MnMgK2F6 in Fm-3m, cubic by r2SCAN+U => volume of the conventional unit cell (40 atoms) 545.2 Å³